Calculated properties

| Crystal | Symmetry | Case | Theory | Remark | Result | lab value |
|---|---|---|---|---|---|---|
| tetragonal Sr2PtGa3Al4 | #115 | - | r2SCAN meta-GGA | - | nearest-neighbour Ga–Al distance 2.54 Å; nearest-neighbour Pt–Al distance 2.54 Å; nearest-neighbour Sr–Ga distance 3.32 Å | - |
| orthorhombic TlCdZrF7 | #63 | V_Tl⁰, 40-atom supercell, elemental reference states | r2SCAN meta-GGA | - | formation enthalpy 3.78 eV | - |
| tetragonal MgTaRhIr | #119 | - | r2SCAN meta-GGA | - | imaginary dielectric function ε2 (interband only) at 3 eV 17; imaginary dielectric function ε2 (interband only) at 5 eV 12 | - |
| tetragonal Sr2AgZn7 | #115 | - | r2SCAN meta-GGA | - | imaginary dielectric function ε2 (interband only) at 3 eV 4.5; imaginary dielectric function ε2 (interband only) at 5 eV 4.1 | - |
| orthorhombic MgAuO2 | #65 | - | r2SCAN meta-GGA | - | gold 5d density of states at the Fermi energy per eV per gold atom 0.19; oxygen 2p density of states at the Fermi energy per eV per oxygen atom 0.10 | - |
| rhombohedral CrHf3S6 | #148 | - | r2SCAN meta-GGA | - | ωp 2.27 eV; RMS Fermi velocity 3.85 ×10⁵ m/s; electrical resistivity times electron MFP 39.7 ×10⁻¹⁶ Ω m²; minimum unscreened plasma frequency 0.59 eV; maximum plasma frequency 2.75 eV; ρλ product along the best axis 27.2 ×10⁻¹⁶ Ω m² | - |
| stannite-type Cu2ZnGeS4 | - | under uniaxial strain of +3% in the [001] direction | BLYP | - | threshold energy for strong absorption (10 per micrometer) 1.761 eV; reflectance at 589 nm 27.50 %; index of refraction n for 589 nm light 3.016; 589 nm extinction coefficient 0.716; index of refraction n for 193 nm light 2.636; 193 nm extinction coefficient 1.777 | unstrained Cu2ZnGeS4 (phase not stated): refractive index = 2.65 (at 886 nm, at photon energy 1.4 eV) |
| TiIr4Ge3 | I4/mmm | - | HSE06 hybrid DFT | - | lowest zone-centre optic mode frequency (negative when imaginary) -101.0 cm^-1 | - |
| monoclinic C12H14CdCl4N2 | #14 | - | r2SCAN+rVV10 | - | average electron effective mass 8.60 m_e | - |
| orthorhombic ThRuHg | #63 | - | r2SCAN meta-GGA | - | reflectivity (450 nm) 57 %; reflectivity (550 nm) 52 %; reflectivity (633 nm) 55 %; reflectivity (650 nm) 55 % | - |
| tetragonal Cs2PbICl3 | #107 | - | r2SCAN+rVV10 shifted to the HSE06 gap | - | ordinary index no at 589 nm (E ⊥ c) 1.91; nc(589 nm) 1.93 | - |
| tetragonal Sr5ZrTi4O15 | #123 | - | r2SCAN meta-GGA | - | distance to the convex hull 29 meV atom⁻¹; cohesive energy 6.49 eV atom⁻¹; volumetric mass density 5.13 g/cm3 | - |
| Ba12Ir2Au5 | C2/m | - | r2SCAN meta-GGA | - | ωp 1.51 eV; RMS Fermi velocity 2.51 ×10⁵ m/s; minimum unscreened plasma frequency 1.47 eV; maximum plasma frequency 1.60 eV | - |
| tetragonal VO2 | #128 | - | r2SCAN+U | - | stabilisation energy of spiral magnetic order with respect to the lowest-energy collinear order 0.0 meV per magnetic atom; spin-spiral rotation angle per unit length 0 ° per nm; canting angle from collinear alignment of the spin spiral's closest spins that rotate relative to each other 0.00 degrees; proportion of the spin-twist energy penalty cancelled by competing interactions 5 % | - |
| orthorhombic CaIn2S4 | #74 | - | r2SCAN shifted to the HSE06 gap | - | real part of the refractive index for E ∥ a at 589 nm 2.58; index of refraction along b at a wavelength of 589 nm 2.64; nc(589 nm) 2.61 | - |
| Ca2MgAu4Sn3 | P-4m2 | - | r2SCAN meta-GGA | - | Mg quadrupolar coupling constant CQ (absolute value) 1.01 MHz; frequency of the uppermost Mg NQR line 0.304 MHz | - |
| monoclinic Fe3Co | #11 | - | r2SCAN meta-GGA | - | computed VBM–CBM gap 0.00 eV | - |
| monoclinic Y5BiSe5 | #12 | - | r2SCAN+rVV10 | metallic, and in good metals electrons carry most of the heat | B/G ratio 1.62; longitudinal wave velocity 4.46 km/s; S-wave velocity VS 2.60 km/s; average elastic wave velocity vm 2.88 km/s; Debye temperature θD 286 K; minimum phonon thermal conductivity 0.60 W/m·K | - |
| tetragonal Mg4PtAu3 | #123 | - | r2SCAN meta-GGA | - | computed band gap with SOC 0.00 eV | - |
| orthorhombic La2MnRhSi4 | #38 | - | r2SCAN meta-GGA | - | lanthanum 5d density of states at the Fermi energy per eV per lanthanum atom 0.48; lanthanum 4f density of states at the Fermi energy per eV per lanthanum atom 0.094; manganese 3d density of states at the Fermi energy per eV per manganese atom 0.52; rhodium 4d density of states at the Fermi energy per eV per rhodium atom 0.53; silicon 3p density of states at the Fermi energy per eV per silicon atom 0.21 | - |
| monoclinic Mg2Ti3VS8 | #8 | - | r2SCAN meta-GGA | - | C46 8.7 GPa | - |
| monoclinic Cu3PSe3S | #8 | F_Se, 4b lattice site, (x, y, z) = (0.14, 0.26, 0.26), growth limit where this defect forms most easily | r2SCAN with HSE06 band edges | - | energy of formation for net charge -1 with the electron chemical potential at the VBM 1.95 eV | - |
| rhombohedral LiBa3TaO6 | #167 | - | r2SCAN meta-GGA | - | hole effective mass in the ab plane 6.4 m_e; c-axis hole mass mh,c 2.6 m_e | - |
| Lu2Si2O7 | C2/m | -3% biaxial strain in the (100) plane | r2SCAN meta-GGA | - | lowest zone-centre optic mode frequency (negative when imaginary) 87.44 cm^-1; mean electronic dielectric constant ε∞ 3.145; directionally averaged long-wavelength refractive index 1.773 | Lu2Si2O7 (C2/m): refractive index = 1.74 (Ce-doped) |